Simulation summary

monoclinic In5Mg3 (Cm, no. 8) was studied in DFT-r2SCAN, where its conventional cell volume equals 778.2 Å³, its number of formula units Z equals 4 and its volume per atom equals 24.32 Å³.
Within DFT-r2SCAN, monoclinic Rh2Ru3 (P21/m, no. 11) is found to have a conventional cell volume of 136.1 Å³ and a number of formula units Z of 2.
Within r2SCAN+rVV10, trigonal BiZn2KRbAs (P3m1, no. 156) is found to have a conventional cell volume of 182.3 Å³ and a number of formula units Z of 1.
Within HISS, hexagonal SnInTi6 (P-6m2, no. 187) is found to have a conventional cell volume of 140.4 Å³ and a number of formula units Z of 1.